{"formula": "AlMn2Na5F12", "sg": "#14", "xc": "a learned potential, harmonic, on a structure that the potential relaxed and DFT didn't", "vibrational entropy at 298 K from a machine-learning potential [J/(mol K)]": 502}